First-principles data

1. Ho3Pd2Ga9 (Immm): r2SCAN meta-GGA resistivity × MFP, worst axis 45.5 ×10⁻¹⁶ Ω m²
2. HfPtGe (Pnma, No. 62): r2SCAN + SOC (remark: The undoped crystal's own electrons and holes change the coefficient by 10 μV/K or more up to 10²⁰ per cm³ at 300 K, up to 10²¹ at 600 K and up to 10²¹ at 900 K, and the second set's often at heavier doping and lower temperature too. Those values, of which some even have their sign reversed, hang on the overlap, and on giving electrons and holes the same relaxation time. HSE06 gives these bands no gap) a-axis electrical conductivity per relaxation time σ/τ of the undoped material at room temperature 13 ×10¹⁸ per Ω m s, a-axis electrical conductivity per relaxation time σ/τ of the undoped material at 600 K 15 ×10¹⁸ per Ω m s, a-axis electrical conductivity per relaxation time σ/τ of the undoped material at 900 K 18 ×10¹⁸ per Ω m s, relaxation-time-normalized electrical conductivity of the undoped crystal parallel to the b axis at room temperature 19 ×10¹⁸ per Ω m s, relaxation-time-normalized electrical conductivity of the undoped crystal parallel to the b axis at 600 K 26 ×10¹⁸ per Ω m s, relaxation-time-normalized electrical conductivity of the undoped crystal parallel to the b axis at 900 K 34 ×10¹⁸ per Ω m s
3. CrTiSbO6 (P-421m, No. 113): r2SCAN+U magnetic moment 0.00 Bohr magnetons per atom
4. BaCu2(AsO4)2 (P-1, No. 2): HSE06 hybrid DFT calculated energy band gap 4.08 eV
5. RbAgUS3 (Cmcm, No. 63), (010) slab, Rb-terminated, with 2 S beneath: r2SCAN+rVV10 mean tensile surface stress (τ11 + τ22)/2 0.2 N/m
6. K4GaBr5 (I4, No. 79): DFT (PBEsol) calculated lowest direct band-gap energy E_dir 3.272 eV
7. BaLaZn2Ga2 (P-3m1, No. 164): HSE03 lowest zone-centre optic mode frequency (negative when imaginary) 49.36 cm-1
8. SrTi3O7 (Cm, No. 8): r2SCAN meta-GGA single-particle level of the hole polaron measured from the VBM 1.72 eV, EST (hole) 0.62 eV
9. NaSnSbTe3 (P3m1, No. 156): the Wannier-Mott model (on r2SCAN's masses and permittivity) (remark: by the Wannier-Mott model) calculated Eb of the optical-gap exciton 0.01 eV
10. YTeO3(NO3) (Cmce, No. 64): r2SCAN+rVV10 single-layer electron affinity 3.37 eV, layer thickness between outermost atomic planes 6.03 Å, d_interlayer (bulk) 7.66 Å, minimum interlayer atom–atom distance 2.77 Å
11. BaSrPd4 (F-43m): r2SCAN meta-GGA Ba 5d projected DOS at the Fermi level (states/eV per Ba atom) 0.27, Sr 4d projected DOS at the Fermi level (states/eV per Sr atom) 0.16, Pd 4d projected DOS at the Fermi level (states/eV per Pd atom) 0.12
12. WP2/β-Ga2O3 (100): r2SCAN with HSE06 band edges (remark: this method failed its lab check) n-SBH 1.59 eV, p-SBH 2.60 eV
13. SrMg2(AsO4)2 (P-1, No. 2): r2SCAN meta-GGA energy above hull (E_hull) 0.0 meV atom⁻¹, cohesive energy (E_coh) 4.92 eV per atom, mass density 4.12 g cm⁻³
14. SrSeO4 (I41/a, No. 88): r2SCAN meta-GGA electric field gradient (EFG) Vzz at strontium nuclei -0.91 ×10²¹ V/m², asymmetry parameter η of the Sr EFG tensor 0.00, magnitude of the Sr quadrupole coupling constant 6.70 MHz, frequency of the uppermost Sr NQR line 1.12 MHz, electric field gradient (EFG) Vzz at selenium nuclei 1.09 ×10²¹ V/m², asymmetry parameter η of the Se EFG tensor 0.00
15. Cd3IrAu2 (P4/mmm, No. 123): DFT-LDA density of states N(E) averaged over approximately EF ± 0.2 eV 0.372 states/eV per atom
16. 2H-WSe2: r2SCAN+D4 E_exfol 20.7 meV/Å², single-layer E_vac − E_VBM (E_vac − EF for a metal) 5.315 eV, net sheet magnetisation of a free-standing layer 0 μB per nm², calculated difference between the minimum direct gap and the fundamental band gap of the freestanding monolayer 0.00 eV, calculated band gap increase from bulk to freestanding monolayer 0.52 eV
17. TiMnPt2 (Pmmm, No. 47): r2SCAN meta-GGA N(EF) with SOC 0.66 per eV per atom, cohesive energy including spin-orbit coupling 5.40 eV per atom
18. SrNi2TeO6 (R3, No. 146), T = 600 K: r2SCAN+U lattice heat conductivity 2.5 W/(m·K), phonon thermal conductivity of the isotopically pure crystal 2.5 W/(m·K), κ_lat (grain size 100 nm) 1.9 W/(m·K), thermal diffusivity α (lattice only) 0.77 mm²/s, CV per unit volume 3.21 MJ/(m³ K), mode-heat-capacity-weighted average anharmonic linewidth as a percentage of frequency 5.1
19. LiC2O2 (C2/m, No. 12), biaxially strained by -1% in the (010) plane: r2SCAN meta-GGA calculated lowest direct band-gap energy E_dir 2.901 eV
20. Pb5Zr3Ti2O15 (R3m, No. 160): r2SCAN meta-GGA energy above hull (E_hull) 38 meV atom⁻¹, cohesive energy (E_coh) 5.95 eV per atom, mass density 7.91 g cm⁻³, SOC-corrected formation energy -2.563 eV per atom
21. Sr6TeSe5 (C2/m, No. 12): r2SCAN+rVV10 Te 5s orbital occupancy per atom 1.8, Te 5s-band center vs. VBM (occupied states) -9.48 eV, Te 5p orbital occupancy per atom 5.5, Te 5p-band center vs. VBM (occupied states) -0.99 eV, Se 4p orbital occupancy per atom 5.5, Se 4p-band center vs. VBM (occupied states) -1.33 eV
22. rutile SnO2 (P42/mnm), +1.6% uniaxial strain along [110], other dimensions held: HISS calculated lowest direct band-gap energy E_dir 4.208 eV, strain energy 4.171 meV atom⁻¹, uniaxial stress (+ tensile, − compressive) 7.001 GPa [expt.: unstrained SnO2 (P42/mnm): band gap = 3.47 eV (298 K)]
23. Sr3SbAs2 (P-62m, No. 189): r2SCAN+rVV10 volume per atom 32.8 Å^3/atom
24. In4SbSe3 (I4/mmm), +1% biaxial strain in the (001) plane: MS-PBEl density of states N(E) averaged over approximately EF ± 0.2 eV 0.359 states/eV per atom
25. ZrTa2Ru3 (P4/mmm, No. 123): HSE06 hybrid DFT (remark: doubtful: it includes the strain energy of another functional's geometry) ΔHf -0.61 eV per atom
26. Re3Se4Cl (P-1): r2SCAN+rVV10 C44 18.4 GPa, C55 11.5 GPa, C66 22.1 GPa, C14 -1.3 GPa, C15 1.5 GPa, C16 3.5 GPa
27. YScIn2O6 (R3, No. 146): r2SCAN meta-GGA electron polaron coupling constant α 1.45, electron polaron binding energy 109 meV, electron polaron effective mass 0.52 m₀, average ħω_LO 74 meV
28. Lu2B (Fm-3m): SevenNet-l3i5 (machine-learned potential) lowest zone-centre optic mode frequency (negative when imaginary) 124.1 cm-1
29. P42/m La2Pd2O5(110) on P-3m1 MgO2H2(0001): r2SCAN+rVV10 with HSE06 band edges barrier height for holes going from La2Pd2O5 to MgO2H2 2.34 eV, barrier height for electrons going from MgO2H2 to La2Pd2O5 -1.35 eV
30. TiIrRhGa (F-43m, No. 216): WC density of states N(E) averaged over approximately EF ± 0.2 eV 0.983 states/eV per atom, mean Fermi velocity ⟨vF⟩ 2.343 10⁵ m/s
31. Sr2Al2Si3 (C2/m, No. 12): r2SCAN meta-GGA Re(ε) at 633 nm 14, imaginary part of the dielectric function at 633 nm 12
32. CoNiSi2 (P21/m, No. 11), (1+1) SL: SOGGA volume per atom 11.5 Å^3/atom